Computed values

Calculations on Ti(SO4)2 (space group R3) with r2SCAN yield an energy above the convex hull of 22 meV atom⁻¹, a crystal binding energy relative to isolated atoms of 4.88 eV per atom and a mass per unit volume of 2.66 g/cm3.
With r2SCAN with HSE06 band edges, we obtain for N_S in Th2S5 (space group Pbcn, no. 60) (Wyckoff 8d, x = 0.1, y = 0.4, z = 0.15, optimal growth conditions for forming this defect) (remark: further charges may be stable) a ΔHf (EF = E_VBM + Eg/2) of 2.63 eV.
With LDA, we obtain for the (001) face of C54 titanium digermanide (space group Fddd, no. 70) (film 10.9 angstroms in thickness) a specific surface energy of 1.86 J/m².
Calculations on ZnGaF5 (space group Immm) with PBEsol yield a theoretical energy band gap of 3.69 eV.
With r2SCAN, we obtain for the (110) surface of Cs2NaGdHF5 (space group I4mm) a specific surface energy of 0.35 J/m².
Calculations on Y3Ru2Sn3 (space group C2/m, no. 12) with r2SCAN yield a formation energy per atom of -0.57 eV per atom.
With r2SCAN+rVV10, we obtain for Li2PaPuCl8 (space group P-1, no. 2) a Pa-site μ_spin magnitude (incl. SOC) of 1.16 μ_B, a Pu-site μ_spin magnitude (incl. SOC) of 4.96 μ_B and a net spin moment μS from a spin-orbit calculation of 6.77 μB per formula unit.
Calculations on Cu3TaTeSe2S (space group Cm) with r2SCAN shifted to the HSE06 gap yield a principal refractive index at 589 nm (41° from a) of 2.88, a refractive index at 589 nm for light polarized along b of 2.93 and a refractive index at 589 nm at 43° to the c axis of 3.02.
Calculations on C_N in a-Al50N50 with HSE06 (remark: this method missed its lab check in oxides; a learned potential made the glass) yield a σ[ε_vert(+2→+1) − E_VBM] over sites of 0.45 eV, a σ[ε_vert(0→-1) − E_VBM] over sites of 0.63 eV and a σ[ε_vert(-1→0) − E_VBM] over sites of 0.21 eV.
With r2SCAN, we obtain for Ba2Au5Si2 (space group P4/mmm, no. 123) a theoretical energy band gap of 0.00 eV.
Calculations on NpHCl5 (space group C2/c, no. 15) with r2SCAN+rVV10 shifted to the HSE06 gap yield a n(0) of 1.82, a high-frequency dielectric constant of 3.31, a RI at 589 nm of 1.86, a long-wavelength Δn of 0.177, a birefringence value (Δn) at λ = 589 nm of 0.192 and an Abbe number of 26.
With r2SCAN, we obtain for YFeAl (space group P-62m, no. 189) a mass per unit volume of 4.96 g/cm3, an energy relative to the most stable decomposition products of 157 meV atom⁻¹, a crystal binding energy relative to isolated atoms of 4.29 eV per atom and a DOS at the Fermi level of 0.80 per eV per atom.